SiH [P-3m1] | DFT-PBE | cell volume 79.76 Å³ | number of formula units Z 2 | volume per atom 19.94 Å³
monoclinic AsB3Bi3Ga [Cm] | DFT-HSE06 | cell volume 332.7 Å³ | number of formula units Z 2
monoclinic MgS3Se2Sn4 [Cm] | SevenNet-0 (machine-learned potential) | cell volume 501.2 Å³ | number of formula units Z 2
orthorhombic AsBrCaMn [Pmm2] | PET-OMat-S (machine-learned potential) (remark: not the ground state) | cell volume 101.0 Å³ | number of formula units Z 1
rhombohedral Cu5Ni2 [R-3m] | EAM (force field) | cell volume (hexagonal axes, Z = 3) 242.6 Å³ | volume per atom 11.55 Å³
monoclinic Cd2Pb2S3Te [Pm] | SCAN+rVV10 | cell volume 235.7 Å³ | number of formula units Z 1 | volume per atom 29.46 Å³
orthorhombic HfO6Sr2Ti [Pmm2] | DFT-PBEsol | cell volume 129.6 Å³ | number of atoms in the cell 10
Ta14Te7Se19 [R3] | DFT-r2SCAN | cell volume (hexagonal axes) 2783 Å³ | number of formula units Z 3 | volume per atom 23.19 Å³